First-principles data

Calculations on B2 Ni1 O6 Pb2 (space group P2_1/c) with PBE+U yield a cell volume (22 atoms) of 295.0 Å³ and a volume per atom of 13.41 Å³.